Calculated properties

r2SCAN run on V2AuGe (vanadium gold germanide) in P-1, no. 2 finished: cell volume = 956.8 Å³, number of atoms in the cell = 64, volume per atom = 14.95 Å³
r2SCAN run on Li3Ge in P63/mmc finished: cell volume = 136.1 Å³, number of formula units Z = 2
r2SCAN run on CuCd2Mn3O8 (copper cadmium manganese oxide) in P-1, no. 2 finished: cell volume (Z = 1) = 162.4 Å³, volume per atom = 11.60 Å³
r2SCAN run on Eu2VO4(CO3) in P-1, no. 2 finished: cell volume = 282.7 Å³, number of formula units Z = 2